{"compound": "bilayer with HfS2 on top of WSSe", "method": "HSE06 with r²SCAN's spin-orbit shift", "theoretical energy gap of WSSe [eV]": 1.90, "theoretical energy gap of HfS2 [eV]": 2.01}